{"compound": "monoclinic CdCsAsS3", "space_group": "#14", "method": "r²SCAN+rVV10", "unit-cell volume (Z = 4) [Å³]": 704.9}